Simulation summary

PdCo₄Fe₅ (space group P4/mmm) by EAM (force field) (remark: doubtful: it relaxed to a cell whose proportions differ from the given one's by over 8%) -> volume of the conventional unit cell 117.0 Å³, number of atoms in the cell 10
BiCuCa₂ (space group Immm) by DFT (PBEsol) -> volume of the conventional unit cell (Z = 2) 204.8 Å³
AuPd₂ (space group Immm) by EAM (force field) -> volume of the conventional unit cell 92.75 Å³, number of atoms in the cell 6
pre-perovskite TiPbO₃ (space group I4/m) by hybrid DFT (HSE06) -> volume of the conventional unit cell (40 atoms) 591.6 Å³
SnCu₂RhSc₄ (space group R-3m) by DFT (PBEsol) -> volume of the conventional unit cell (hexagonal axes) 427.8 Å³, number of atoms in the cell 24
Hg₂ZnSTe₂ (space group P3m1) by PET-MAD-S 1.6 (machine-learned potential) -> volume of the conventional unit cell (6 atoms) 179.9 Å³
Sn₂Ir (space group Fm-3m) by DFT (r2SCAN) -> volume of the conventional unit cell (Z = 4) 258.1 Å³, volume per atom 21.51 Å³
Ga₂Ti₆N (space group P4/mmm) by DFT (r2SCAN) -> volume of the conventional unit cell (9 atoms) 133.6 Å³
TlRh₂As₂ (space group I4/mmm) by DFT (r2SCAN) -> volume of the conventional unit cell (10 atoms) 213.5 Å³
MgSrBr₄ (space group R-3m) by PET-MAD-S 1.6 (machine-learned potential) -> volume of the conventional unit cell (hexagonal axes, 18 atoms) 536.9 Å³
ReTaB (space group Fmmm) by WC -> volume of the conventional unit cell (Z = 8) 296.8 Å³
Zr₆ON₃ (space group R3) by DFT (PBEsol) -> volume of the conventional unit cell (hexagonal axes) 422.9 Å³, number of atoms in the cell 30
GaY2BN4 (space group Pm) by PET-MAD-S 1.6 (machine-learned potential) -> volume of the conventional unit cell 97.17 Å³, number of atoms in the cell 8
Bi₂AuCuBa₄ (space group P4/mmm) by DFT (r2SCAN) -> volume of the conventional unit cell (8 atoms) 290.0 Å³, volume per atom 36.24 Å³
Mn4RuAl5 (space group Pmmm) by DFT (r2SCAN) -> volume of the conventional unit cell 136.6 Å³, number of atoms in the cell 10
TaCsCl₆ (space group C2/m) by DFT (r2SCAN) -> volume of the conventional unit cell (Z = 2) 531.5 Å³, volume per atom 33.22 Å³